r²SCAN predicts that Tb₂Ni₂Al (space group Immm) has a superconducting transition temperature for μ* = 0.10 without 4f moments of 0.43 K and a superconducting transition temperature for μ* = 0.16 without 4f moments of 0.00 K. r²SCAN gives TbCoSi3 (space group I4mm) a superconducting transition temperature for μ* = 0.10 without 4f moments of 0.37 K and a superconducting transition temperature for μ* = 0.16 without 4f moments of 0.00 K.